| crystal | space group | functional | absorptive part of the interband relative permittivity at 3 eV | absorptive part of the interband relative permittivity at 5 eV |
|---|---|---|---|---|
| Ba3Cu2Sn7 | Cmmm | DFT-r2SCAN | 12 | 4.7 |